Task: estimate the r2SCAN+rVV10 result for HoRh(110) on ZnF2(110).
Answer: minimum atom–atom distance between film and substrate 2.31 angstrom and dipole-induced potential shift at the interface -1.35 eV

Task: estimate the r2SCAN+rVV10 result for InTe(100) on SrZrN2(10-14).
Answer: minimum atom–atom distance between film and substrate 2.15 angstrom and dipole-induced potential shift at the interface 1.39 eV

Q: What does r2SCAN+rVV10 give for P-6m2 TaN(10-10) on R-3m KTbS2(10-14)?
A: The minimum atom–atom distance between film and substrate is 2.38 angstrom and the dipole-induced potential shift at the interface is 1.77 eV.